Simulation summary

Ni4IrSn (C2/m, #12); r²SCAN; volume of the unit cell 150.6 Å³; number of atoms in the cell 12; volume per atom 12.55 Å³
Cs2Au2Bi (P-3m1, #164); r2SCANh; unit-cell volume (10 atoms) 406.6 Å³